DFT results

AM05 predicts that triclinic TiHfTaNbO8 (space group P-1) (remark: doubtful: the cell and its end members may not have kept one structure) has a ΔH_mix relative to TiHf2NbO8 (C2/m) and TiTa2NbO8 (C2/m) of 3.706 meV atom⁻¹.